First-principles data

Within DD-r²SCANH with spin-orbit coupling, Au1 Lu1 O2 (space group P6₃/mmc) is found to have an offset of the lowest direct gap above the band gap computed with DD-r²SCANH of 0.00 eV. Within DD-r²SCANH with spin-orbit coupling, Bi1 Li1 O2 (space group Pccm) is found to have an offset of the lowest direct gap above the band gap computed with DD-r²SCANH of 0.09 eV. NaBe(CO3)(OH) (space group P21) was studied in DD-r²SCANH, where its offset of the lowest direct gap above the band gap computed with DD-r²SCANH equals 0.52 eV. C1 F2 Sc2 (space group R3̄m) was studied in DD-r²SCANH, where its offset of the lowest direct gap above the band gap computed with DD-r²SCANH equals 0.49 eV. Within DD-r²SCANH with spin-orbit coupling, LiBaVO4 (space group P63) is found to have an offset of the lowest direct gap above the band gap computed with DD-r²SCANH of 0.04 eV. Within DD-r²SCANH with spin-orbit coupling, Li2 Na1 Nb1 Se4 (space group C2) is found to have an offset of the lowest direct gap above the band gap computed with DD-r²SCANH of 0.06 eV. CrVO4-type aluminum orthophosphate was studied in DD-r²SCANH, where its offset of the lowest direct gap above the band gap computed with DD-r²SCANH equals 0.10 eV. Ba1 Bi1 I1 O2 (space group Cmcm) was studied in DD-r²SCANH with spin-orbit coupling, where its offset of the lowest direct gap above the band gap computed with DD-r²SCANH equals 0.14 eV.